Computed values

Q: What does MACE-MPA-0 (machine-learned potential) give for scheelite LuNbO4 in I41/a?
A: The cell volume V is 293.2 Å³ and the number of atoms in the cell is 24.

Task: estimate the PBE result for trigonal CsAu₃SbCl in P3m1.
Answer: cell volume V (6 atoms) 214.8 Å³

Task: estimate the r2SCAN result for tetragonal Y₄Ge₂N in I4/mmm.
Answer: cell volume V 319.5 Å³ and number of formula units Z 2

Q: What does HSE06 give for tetragonal MgGeTeO₆ in P4₂nm?
A: The cell volume V is 184.1 Å³, the number of formula units Z is 2 and the volume per atom is 10.23 Å³.

Task: estimate the BEEF-vdW result for Hf2ZrSSe5 in Cm.
Answer: cell volume V 488.9 Å³ and number of formula units Z 2

Task: estimate the HSE06 result for tetragonal Li₄Co in I4/m.
Answer: cell volume V 163.2 Å³ and number of formula units Z 2

Q: What does r2SCAN-L give for anatase HfO2 in I41/amd?
A: The cell volume V is 166.7 Å³, the number of formula units Z is 4 and the volume per atom is 13.89 Å³.

Task: estimate the rev-vdW-DF2 result for trigonal InGaSbCl in P3m1.
Answer: cell volume V 239.6 Å³, number of formula units Z 2 and volume per atom 29.95 Å³

Task: estimate the r2SCAN result for cubic NaZrTi₆N₈ in Fm3̄m.
Answer: cell volume V (64 atoms) 640.6 Å³ and volume per atom 10.01 Å³

Q: What does PBEsol give for tetragonal Hf₄CoAg in P4/mmm?
A: The cell volume V is 110.8 Å³, the number of atoms in the cell is 6 and the volume per atom is 18.47 Å³.

Q: What does r2SCAN give for rhombohedral Al₅B₂P₂As₅ in R3m?
A: The cell volume V (hexagonal axes, Z = 3) is 823.7 Å³ and the volume per atom is 19.61 Å³.

Task: estimate the PBEsol result for C49 TiSi2 in Cmcm.
Answer: cell volume V (12 atoms) 166.9 Å³

Task: estimate the PBE result for monoclinic ScAlGa₂N₄ in Pm.
Answer: cell volume V 97.28 Å³, number of formula units Z 1 and volume per atom 12.16 Å³

Task: estimate the r2SCAN result for monoclinic Rb₂Lu₂Ti₃O₁₀ in P2₁/c.
Answer: cell volume V 442.7 Å³ and number of atoms in the cell 34

Task: estimate the GFN1-xTB (tight binding) result for trigonal Si₂CGe in P3m1.
Answer: cell volume V 66.46 Å³ and number of formula units Z 1

Task: estimate the r2SCAN+U result for orthorhombic CrVO₄ in Cmmm.
Answer: cell volume V 116.0 Å³ and number of atoms in the cell 12